DFT results

compound, space group, case, method, remark, result
CaTe, F-43m, at 1.5 GPa, r2SCAN, -, enthalpy per atom referenced to the NiAs-type polymorph 344.4 meV/atom
Sr-Ag-Sn compound SrAgSn4, No. 11, -, r2SCAN, -, nearest-neighbour bond length d(Ag–Sn) 2.86 angstrom; NN Sn–Sn separation 3.00 angstrom; nearest-neighbour bond length d(Sr–Sn) 3.43 angstrom
half-Heusler CoVGe, -, -, r2SCAN, -, shear modulus G 99.8 GPa; Young's modulus (Y) 256 GPa; Poisson's ratio ν 0.28; density 7.41 g/cm3; bulk modulus −V(∂P/∂V) 194 GPa; universal anisotropy index (5G_V/G_R + K_V/K_R − 6) 0.01
MgCdSn2As4 (magnesium cadmium tin arsenide), No. 82, at 300 K, r²SCAN+rVV10, -, frequency at 50% cumulative lattice thermal conductivity for 100 nm grains 44 cm-1; frequency at 90% cumulative lattice thermal conductivity for 100 nm grains 105 cm-1
K2Ti5Te8 (potassium titanium telluride), No. 6, -, r2SCAN, the magnetic order is undecided, magnetization M 0.40 μB/atom
Y-Mn-Co compound Y2MnCo, No. 160, -, r²SCAN with spin–orbit coupling, -, local orbital moment on Co for spin quantisation along the a axis 0.023 Bohr magnetons
Zr2TiGe6, C222, -, r²SCAN+SOC, -, E_f -0.46 eV atom⁻¹
Ti4GaP (titanium gallium phosphide), No. 124, -, r2SCAN, -, L* value 79; CIE a* -1; b* coordinate in CIELAB colour space 7; chroma (C*_ab) 7
C5H8NO3PS, No. 14, -, HSE06, -, calculated band gap 3.60 eV
Ta-Nb-Ni compound Ta5Nb4Ni28, No. 12, "(0 0 1) face, no spin", r2SCAN, -, workfunction 4.47 eV
Fr2MgFeC6N6, No. 225, -, r2SCAN, -, electron band mass 2.60 m0
Ru5Rh2Al7, P2/m, "Cu substituting for Rh, 1 in 4", r2SCAN, -, DOS near E_F (about ±0.4 eV) 0.520 states/eV per atom